First-principles data

- VPdGa (space group P-62m): MACE-MPA-0 (machine-learned potential) minimum optical phonon frequency ω_min at the Γ point (imaginary modes negative) 51.23 cm-1
- InSiTe3 (space group P-31m), small hole polaron: r²SCAN+rVV10 (remark: no self-trapped carrier was found) stabilisation energy of the self-trapped state 0.00 eV
- Pt6AuCu5 (space group Immm): HSE06 density of states within about 0.4 eV of the Fermi energy 0.530 states/eV per atom
- ScRhCuSi2 (space group I-4m2), neutral Cu on the Rh site, cell size N_atoms = 25: LDA density of states within about 0.4 eV of the Fermi energy 0.512 states/eV per atom